Calculated properties

Compound  Symmetry  Theory  Energy above the ground-state hull [meV per atom]  Cohesive energy [eV atom⁻¹]  Density ρ [g cm⁻³]  Formation enthalpy with spin-orbit coupling [eV atom⁻¹]
CdCoIO₆  P312  r2SCAN  0.0  3.56  6.23  -0.875